CoFe5 (Amm2), uniaxial strain ∥ [100]: +1.6% by PBEsol+DMFT → Sommerfeld constant 28.980 mJ/(mol K²)
CoPdNi3 (R3m) by PBEsol+DMFT → Sommerfeld constant 94.85 mJ/(mol K²)
V4CN3 (Pmm2) by PBEsol+DMFT → Sommerfeld constant 16.408 mJ/(mol K²)
PrMnSi (P4/nmm), at the lattice parameters of PrRhSi by PBEsol+DMFT → Sommerfeld constant 32.85 mJ/(mol K²)
V2TaIr (P4_2/mmc) by PBEsol+DMFT → Sommerfeld constant 8.492 mJ/(mol K²)
Ti6N2O(10-10) slab (P-31m), 4.5 Å thick film by PBEsol+DMFT → Sommerfeld constant 15.570 mJ/(mol K²)
Ti2Ru5Al3 (P2/m), (110) surface, 5.5 Å film by PBEsol+DMFT → Sommerfeld constant 18.17 mJ/(mol K²)
MoV4 (I4/m) by PBEsol+DMFT → Sommerfeld constant 20.890 mJ/(mol K²)
NiAs-type NiTe (P63/mmc) by PBEsol+DMFT → Sommerfeld constant 3.480 mJ/(mol K²)
Cu2NiO2 (P-3m1) by PBEsol+DMFT → Sommerfeld constant 38.455 mJ/(mol K²)
Ti4GePN2 (P-6m2) by PBEsol+DMFT → Sommerfeld constant 8.056 mJ/(mol K²)
ZrCoNiZn (F-43m) by PBEsol+DMFT → Sommerfeld constant 11.256 mJ/(mol K²)
CrMn2C (Cmcm) by PBEsol+DMFT → Sommerfeld constant 14.324 mJ/(mol K²)
MgZr2Mo (P4/mmm), uniaxial strain ∥ [001]: +2.25% by PBEsol+DMFT → Sommerfeld constant 9.188 mJ/(mol K²)
Cr3Pt4Cu (P4/mmm) by PBEsol+DMFT (remark: not the ground state) → Sommerfeld constant 60.872 mJ/(mol K²)
Ti5Ga3 (I4/mcm), (101) surface, 4.4 Å film by PBEsol+DMFT → Sommerfeld constant 43.576 mJ/(mol K²)